We ran r2SCAN+rVV10 on WMoS4 [Cmm2] and found that its total-energy difference E(nonpolar reference) − E(polar) is 825 meV atom⁻¹. When CdZn₄Se₅ [P3m1, trigonal] is calculated with DFT (r2SCAN), the total-energy difference E(nonpolar reference) − E(polar) is 174 meV atom⁻¹. When Sr₂GaAlTe₅ [Cmc2₁, orthorhombic] is calculated with r2SCAN+rVV10, the total-energy difference E(nonpolar reference) − E(polar) is 113 meV atom⁻¹. We ran r2SCAN+rVV10 on HgCd₂Te₃ [Cmc2₁, orthorhombic] and found that its total-energy difference E(nonpolar reference) − E(polar) is 145 meV atom⁻¹.